Calculated properties

Compound; Space group; Theory; Vibrational entropy at 50 K [J/(mol K)]; Vibrational entropy at 100 K [J/(mol K)]; Vibrational entropy at 200 K [J/(mol K)]; Vibrational entropy at 298 K [J/(mol K)]; Vibrational entropy at 600 K [J/(mol K)]; Vibrational entropy at 1000 K [J/(mol K)]
MgZnO2; P3m1; DFT (r2SCAN); 4.0; 16.8; 46.4; 73.6; 133.2; 182.0
Sr7Ru4O19; C2/m; DFT (r2SCAN); 60; 207; 486; 708; 1173; 1539
CoAsO4; I41md; r2SCAN+U; 1.2; 10.2; 42.0; 75.6; 157.8; 228.6
BaMnO3; P63cm; r2SCAN+U; 12.0; 33.0; 73.5; 108.0; 183.5; 244.5
KAu(IO3)4; C2; DFT (r2SCAN); 65; 166; 333; 463; 733; 950
Cu4TiSe4; I-42m; DFT (r2SCAN); 40.5; 117.9; 240.3; 322.2; 474.3; 587.7
ScRhSi; Pnma; DFT (r2SCAN); 4.2; 20.1; 53.7; 78.9; 128.4; 165.9
AuGaO2; R-3m; DFT (r2SCAN); 9.2; 27.6; 62.4; 91.2; 152.4; 201.6
Ag2MgSnS4; I-4; DFT (r2SCAN); 54.4; 116.8; 216.0; 285.6; 418.4; 519.2
RbErZnTe3; Cmcm; r2SCAN+rVV10; 54.6; 127.8; 222.0; 279.6; 382.8; 459.0
infinite-layer SrFeO2; -; r2SCAN+U; 5.2; 24.8; 65.2; 97.2; 161.2; 210.8
HfTeSe; C2/m; r2SCAN+rVV10; 18.6; 49.8; 94.2; 122.7; 174.0; 212.1
NaMnAs; P4/nmm; DFT (r2SCAN); 9.0; 33.6; 75.0; 102.6; 153.6; 191.4
ordered CaTe0.2Se0.8; I4/m; r2SCAN+rVV10; 7.0; 24.8; 53.0; 71.4; 105.6; 130.8
Ba3MgMo2O9; C2; r2SCAN+U; 22; 87; 222; 333; 566; 748
AgZnNi2F8; C2/m; r2SCAN+U; 22; 80; 203; 299; 492; 641